DFT results

compound	symmetry	method	remark	net spin moment [μB/atom]
Rh5Ir3AuBe	P4mm	r²SCAN	-	0.0
CdO	Fm-3m, #225	HSE06	-	0.0
V5Co2B12	Immm	GGA-PBE	-	0.0
NaPd3SnSi	Imm2	r²SCAN	-	0.0
SrSn3Te4	P4/mmm, #123	r2SCAN+rVV10	-	0.0
Y3Ir2Ge3	Cmcm, #63	r²SCAN	-	0.0
CoTi3	P4/mmm	WC	-	0.1
Rb2FeCrF6	I4/mmm, #139	r2SCAN+U	-	0.0
CaHI	P4/nmm, #129	rev-vdW-DF2	-	0.0
Ba2SnWO6	Fm-3m, #225	r²SCAN	-	0.0
NaBaC8	Pmmm, #47	r2SCAN+rVV10	-	0.0
NaCdMoF6	P-31c, #163	r2SCAN+U	the magnetic order is undecided	0.0